We ran r2SCAN meta-GGA on ordered ScMg0.5Zn0.5Pt2 (space group R-3m, rhombohedral) and found that its ηQ(Zn) is 0.00, its Zn NQCC (absolute value) is 0.715 MHz and its highest NQR transition frequency for Zn is 0.215 MHz.
We ran r²SCAN+rVV10 on Sb3Te2S (space group P-3m1) and found that its ηQ(S) is 0.00.
When quadruple perovskite CaCu3Mn4O12 is calculated with r²SCAN+U, the ηQ(Mn) is 0.00, the Mn NQCC (absolute value) is 9.60 MHz, the highest NQR transition frequency for Mn is 2.88 MHz, the Vzz(O) is -9.39 ×10²¹ V/m², the ηQ(O) is 0.74 and the O NQCC (absolute value) is 5.81 MHz.
We ran r2SCAN meta-GGA on Ca2IrPdSn4 (space group Amm2, orthorhombic) and found that its ηQ(Pd) is 0.96, its Pd NQCC (absolute value) is 29.9 MHz and its highest NQR transition frequency for Pd is 7.98 MHz.
We ran r2SCAN meta-GGA on PrAu2Si2 (space group I4/mmm, tetragonal) and found that its ηQ(Si) is 0.00.
We ran r2SCAN meta-GGA on Rh2Pt (space group P-3m1, trigonal) and found that its ηQ(Rh) is 0.00.
When MoPt6Ag (space group P4/mmm, tetragonal) is calculated with r2SCAN meta-GGA, the ηQ(Mo) is 0.00, the Vzz(Ag) is 3.90 ×10²¹ V/m² and the ηQ(Ag) is 0.00.
We ran r²SCAN+rVV10 on Sr2Au2SbP (space group P-6m2) and found that its ηQ(P) is 0.00.
We ran r²SCAN+U+rVV10 on Cs2LiNiI6 (space group P-3m1, trigonal) and found that its ηQ(Ni) is 0.00, its Ni NQCC (absolute value) is 0.280 MHz, its highest NQR transition frequency for Ni is 0.140 MHz, its Vzz(I) is 39.9 ×10²¹ V/m², its ηQ(I) is 0.05 and its I NQCC (absolute value) is 664 MHz.
We ran r2SCAN meta-GGA on HfAuIn2 (space group P4/mmm, tetragonal) and found that its ηQ(Hf) is 0.00, its Vzz(In) is 15.8 ×10²¹ V/m² and its ηQ(In) is 0.00.
We ran r2SCAN meta-GGA on WNi6Au (space group P4/mmm, tetragonal) and found that its ηQ(W) is 0.00.
We ran r2SCAN meta-GGA on RbNa4Ag3F12 (space group Im-3) and found that its ηQ(Ag) is 0.21, its Vzz(F) is 13.8 ×10²¹ V/m² and its ηQ(F) is 0.07.
We ran r²SCAN+rVV10 on SrRu4Bi12 (space group Im-3, cubic) and found that its ηQ(Bi) is 0.28, its Bi NQCC (absolute value) is 457 MHz and its highest NQR transition frequency for Bi is 75.7 MHz.
We ran r²SCAN+U on Hg2Co2SF6 (space group Fd-3m) and found that its ηQ(F) is 0.50.
We ran r²SCAN+rVV10 on Ag2AuBr6 (space group P21/c, monoclinic) and found that its ηQ(Ag) is 0.83.
We ran r2SCAN meta-GGA on HfOs2 Laves phase and found that its ηQ(Hf) is 0.00.